Computed values

Compound, Symmetry, Functional, Remark, Result
RbCdAs, P4/nmm, r2SCAN+rVV10, -, volume of the unit cell 172.7 Å³; number of formula units Z 2; volume per atom 28.79 Å³
Li5Cu(PO4)(P2O7), P-1, r2SCAN+U, -, unit cell volume 441.6 Å³; number of atoms in the cell 40
Y2ScCu3, P4/mmm, r2SCAN meta-GGA, -, conventional cell volume (6 atoms) 116.6 Å³
K2P, R-3m, r2SCAN+rVV10, -, unit-cell volume (hexagonal axes) 545.4 Å³; number of atoms in the cell 18; volume per atom 30.30 Å³
Ti2Co3NiSi3Ge, P1, DFT (PBEsol), -, volume of the conventional unit cell 127.5 Å³; number of formula units Z 1; volume per atom 12.75 Å³
HfSi3C4, P-4m2, DFT (PBEsol), -, conventional cell volume 92.83 Å³; number of atoms in the cell 8; volume per atom 11.60 Å³
BaHgSbH, P4/nmm, DFT (PBEsol), -, unit cell volume (Z = 2) 189.4 Å³; volume per atom 23.68 Å³
CuGaSnS4, I-4, r2SCAN meta-GGA, -, cell volume 308.0 Å³; number of formula units Z 2; volume per atom 22.00 Å³
SrLa2Ag, P4mm, DFT (PBEsol), -, conventional cell volume 131.0 Å³; number of formula units Z 1
Ga6Sb5Bi, P-4m2, PET-OMAD-S (machine-learned potential), -, volume of the unit cell (Z = 1) 348.0 Å³
GeSi3, P-4m2, Tersoff (force field), -, unit cell volume 82.56 Å³; number of atoms in the cell 4
BiSb3SeTe5, Pm, PET-OMat-S+D3(BJ) (machine-learned potential), -, unit cell volume 313.8 Å³; number of atoms in the cell 10; volume per atom 31.38 Å³
BaSrHf2O6, P4/mmm, r2SCAN meta-GGA, -, unit cell volume (10 atoms) 141.3 Å³
BeCdSn2As4, I-4, r2SCAN+rVV10, -, volume of the conventional unit cell (Z = 2) 396.8 Å³; volume per atom 24.80 Å³
Pb3S4, Pbam, DFT (PBEsol), -, unit cell volume (14 atoms) 355.1 Å³
C10H16N4O8P2, P-1, r2SCAN+rVV10, -, unit cell volume 712.8 Å³; number of atoms in the cell 80
tetragonal YNbO4, -, r2SCAN meta-GGA, -, volume of the unit cell 296.7 Å³; number of formula units Z 4
Na2PdH4, I4/mmm, DFT-LDA, -, cell volume V 169.0 Å³; number of formula units Z 2
Cd5Se2Te3, Cm, Stillinger-Weber (force field), -, cell volume V 626.6 Å³; number of formula units Z 2
TlRe8Te8Se8Cl31, P1, HSE06+D3, -, cell volume V 1488 Å³; number of formula units Z 1
NbOS, Cmmm, SevenNet-0 (machine-learned potential), -, unit-cell volume (12 atoms) 189.3 Å³
Co4ZrNbGe4, Cmmm, HSE06 hybrid DFT, -, unit-cell volume (20 atoms) 276.9 Å³; volume per atom 13.85 Å³
H2Mn2O3, P-3m1, r2SCAN+rVV10, not the ground state, unit cell volume (7 atoms) 66.19 Å³
δ-NbN, -, DFT (PBE), -, conventional cell volume (8 atoms) 86.27 Å³